## Ti3TaNi12 (Im-3m)
r2SCAN results
cell volume V: 370.6 Å³
number of atoms in the cell: 32